Within r2SCAN+rVV10, AgPSe2 in P2_12_12_1, no. 19 is found to have a field gradient Vzz (Ag) of 14.0 ×10²¹ V/m², a field gradient's asymmetry (Ag) of 0.61, a field gradient Vzz (P) of -9.52 ×10²¹ V/m² and a field gradient's asymmetry (P) of 0.29.
SrTi(BO3)2 in R-3, no. 148 was studied in r2SCAN, where its field gradient Vzz (Sr) equals -2.04 ×10²¹ V/m², its field gradient's asymmetry (Sr) equals 0.00, its quadrupole coupling size (Sr) equals 15.1 MHz, its highest NQR line (Sr) equals 2.51 MHz, its field gradient Vzz (Ti) equals -0.021 ×10²¹ V/m² and its field gradient's asymmetry (Ti) equals 0.00.